| formula | symmetry | theory | result |
|---|---|---|---|
| Ba₂BN₂H₃ | P3m1 | HSE06 | calculated band gap 3.66 eV |
| L12 Pt₃Y | - | r²SCAN | density 16.28 g/cm³; energy above competing phases -61 meV/atom; cohesive energy 6.35 eV/atom; states at Fermi level 0.72 per eV per atom |